Calculated properties

Within r²SCAN, CrLi$_{2}$N$_{2}$ (P4$_{2}$/nmc) is found to have a computed band gap of 0.0 eV. Al$_{2}$SiCN$_{2}$ (P3m1) was studied in HSE, where its computed band gap equals 4.1 eV.